Computed values

With r2SCAN+rVV10, we obtain for SbAs2 (C2/m) an exfoliation energy (E_exf) of 19.6 meV/Å^2, a per-atom exfoliation energy of 132 meV atom⁻¹, an exfoliation energy of the unrelaxed monolayer of 31.0 meV/Å^2 and a monolayer ionization energy of 4.79 eV.
Calculations on Na3Pu2SbTe6 (C2/m) with r2SCAN+rVV10 yield a mean Bader effective charge Q_B of Na of 0.85 e, a mean Bader effective charge Q_B of Pu of 1.60 e, a mean Bader effective charge Q_B of Sb of 0.75 e and a mean Bader effective charge Q_B of Te of -1.08 e.
Calculations on Cs2RbSn2I7 (I4/mmm) with r2SCAN+rVV10 yield a Rb NQCC (absolute value) of 1.55 MHz, a highest nuclear quadrupole resonance frequency of rubidium of 0.775 MHz, an electric field gradient V_zz at Sn of -0.68 ×10²¹ V/m² and a η of the EFG at Sn of 0.00.
With r2SCAN+U, we obtain for Al2MnCa2Si4BO16 (P-1) an electron DOS mass m_de of 19 m_e, a N_C (300 K) of 2e+21 cm^-3, an energy of the next same-spin conduction band above the lowest conduction band of 0.00 eV, a m_dh* of 21 m_e, a VB effective density of states at 300 K of 2.4e+21 cm^-3 and a ΔE to next VB (same spin) of 0.00 eV.
With r2SCAN+SOC, we obtain for Bi2Se3 (P21/m) (remark: The undoped crystal's own electrons and holes change the coefficient by 10 μV/K or more up to 10¹⁹ per cm³ at 600 K and up to 10²⁰ at 900 K, and the second set's often at heavier doping and lower temperature too. Those values, of which some even have their sign reversed, hang on the gap, and on giving electrons and holes the same relaxation time. r2SCAN usually makes a gap too narrow. HSE06 gives these bands a gap of 0.62 eV) a 300 K thermoelectric power (TEP) without doping of -487 μV K⁻¹, a 600 K thermoelectric power (TEP) without doping of -235 μV K⁻¹ and a 900 K thermoelectric power (TEP) without doping of -144 μV K⁻¹.
Calculations on Al2AuCuO4 (P-6m2) with r2SCAN shifted to the HSE06 gap+SOC yield a n_o(589 nm) of 3.16 and a RI at 589 nm (along c) of 2.27.
Calculations on ordered Cs0.6Na0.4I (Immm) with r2SCAN+rVV10 yield an E_above_hull of 23 meV atom⁻¹, a cohesive energy (E_coh) of 2.83 eV atom⁻¹, a ρ_calc of 4.13 g/cc and a formation energy with SOC of -1.634 eV atom⁻¹.
Calculations on CoIrNb (P6_3/mmc) with LDA (remark: without LO-TO splitting) yield a highest phonon wavenumber at q = 0 (without LO–TO splitting) of 262 cm⁻¹.
Calculations on MnBa2Si2O7Cl (P4bm) with r2SCAN+U yield a net magnetization of 0.0 Bohr magnetons per atom.
Calculations on Al2Au6Cr (Fmmm) with r²SCAN yield a n(Cr 3d) per atom summed over filled states of 5.0, an occupied Cr 3d band centre relative to E_F of -1.71 eV, a n(Au 5d) per atom summed over filled states of 9.7, an occupied Au 5d band centre relative to E_F of -5.08 eV, a n(Al 3p) per atom summed over filled states of 2.5 and an occupied Al 3p band centre relative to E_F of -4.62 eV.
With r²SCAN, we obtain for Ni2Co3Ta2 (C2/m) a ħω_p of 3.38 eV, a √⟨v_F²⟩ of 2.97 ×10⁵ m/s, a resistivity–mean free path product (ρλ) of 14.6 ×10⁻¹⁶ Ω m², a smallest intraband plasma frequency of 2.72 eV, an ω_p,max of 4.07 eV and a best-axis ρλ of 10.7 ×10⁻¹⁶ Ω m².
With r2SCAN+rVV10, we obtain for Cu(IO3)2·2H2O (P2_1/c) a site-averaged Cu spin moment (incl. induced contributions) of 1 Bohr magnetons.
Calculations on InScS3 (Cmc2_1) (300 K) with r2SCAN+rVV10 yield a lattice thermal conductivity of 5.1 W/mK, an isotopically pure lattice thermal conductivity of 5.1 W/mK, a polycrystalline lattice thermal conductivity (100 nm grain size) of 3.0 W/mK, a lattice thermal diffusivity of 3.2 mm²/s, a volumetric heat capacity at constant volume of 1.61 MJ/(m³ K) and a heat-capacity-weighted anharmonic phonon linewidth as a percentage of frequency of 1.8.
With G0W0+BSE, we obtain for BiNS2F6 (Cmmm) (+0.75% shear deformation between [100] and [010]) an E_b (lowest direct exciton) of 3.057 eV and a photon energy of the first optically allowed exciton resonance of 4.534 eV.
Calculations on strontium scandate (Fd-3m) with GGA-PBEsol (remark: without LO-TO splitting) yield a highest phonon wavenumber at q = 0 (without LO–TO splitting) of 627 cm⁻¹.
With r²SCAN, we obtain for Nd2AlGe6 (C2/m) (remark: 4f levels left out) a calculated electronic band gap of 0.0 eV.
Calculations on Pt6PdCo5 (Cmmm) with r2SCAN+SOC yield a net spin magnetization of 0.92 T.
With r²SCAN, we obtain for Ga3Ir4NbY2 (P-4m2) a ΔH_f of -0.8 eV atom⁻¹.
With r²SCAN, we obtain for Th3CmO8 (R-3m) a Cm–O nearest-neighbor distance of 2.35 Å and a distance between the nearest thorium and oxygen atoms of 2.41 Å.
With r²SCAN, we obtain for In3Ga3AsN5 (Pm) an average volume per atom of 16 Å^3/atom.
With r²SCAN, we obtain for InTi2N MAX phase(10-11) (top layer In, then Ti) a vacuum work function of 3.8 eV.
Calculations on SbO2F (Cc) with r²SCAN yield a refractive index n_b (E ∥ b) of 1.851, a refractive index for light polarized at θ = 52° from z and φ = 180° from x of 1.858 and a refractive index for light polarized at θ = 38° from z and φ = 0° from x of 1.975.
Calculations on a tin vacancy in spinel tritin tetranitride (Fd-3m) (on the 16d position, fractional coordinates 0.5, 0.5, 0.5) with r2SCAN with HSE06 band edges (remark: further charges may be stable) yield a free-to-bound emission linewidth at 300 K (electron capture in charge state +3) of 0.43 eV.
With r²SCAN, we obtain for Pt3CoY4 (Pmm2) a density of states at the Fermi level of 0.70 per eV per atom.
With r2SCAN and r2SCAN+rVV10, we obtain for Ca2GeS4 (Pnma) a highest polar longitudinal optical phonon frequency of 439 cm⁻¹.
Calculations on InPd6Y12 (Im-3) with r²SCAN yield an elastic stiffness constant C11 of 103 GPa, an elastic stiffness constant C12 of 42.4 GPa and an elastic stiffness constant C44 of 21.4 GPa.
Calculations on Cu3Pd2Y2 (C2/m) with r²SCAN yield a shear modulus of elasticity of 34.7 GPa, an elastic modulus of 94.1 GPa, a lateral contraction ratio ν of 0.36, a ρ_calc of 7.88 g/cc, a B of 108 GPa and a universal anisotropy factor A_U of 0.65.
Calculations on Zn8PdZr3 (R3m) with r²SCAN yield a slope of ln(magnetic moment) vs. ln(volume) of 0.76 and a B of 120 GPa.
Calculations on ZnPtTi4 (P4/mmm) with r2SCAN+SOC yield a DOS near E_F (about ±0.2 eV) of 0.634 states/eV per atom.
Calculations on La2BaTe4 (Cmcm) with revPBE0 yield a calculated largest energy gap near the Fermi level of 2.066 eV and a calculated energy gap between occupied and unoccupied states of 2.066 eV.
Calculations on SrGa4Sn2 (C2/c) with r²SCAN yield a Sr 4d PDOS at E_F (states/eV/Sr atom) of 0.13, a Ga 4s PDOS at E_F (states/eV/Ga atom) of 0.053, a Ga 4p PDOS at E_F (states/eV/Ga atom) of 0.16, a Sn 5s PDOS at E_F (states/eV/Sn atom) of 0.049 and a Sn 5p PDOS at E_F (states/eV/Sn atom) of 0.25.
Calculations on C21H19P (P1) with r2SCAN+rVV10 yield an elastic stiffness constant C24 of -1.9 GPa, an elastic stiffness constant C25 of 0.7 GPa, an elastic stiffness constant C26 of 1.5 GPa, an elastic stiffness constant C34 of 6.1 GPa, an elastic stiffness constant C35 of -2.7 GPa and an elastic stiffness constant C36 of -1.7 GPa.